DFT results

r²SCAN+U run on Fe(SO4)F in C2/c, at 300 K finished: frequency below which heat is carried in 100 nm grains (50%) = 81 cm-1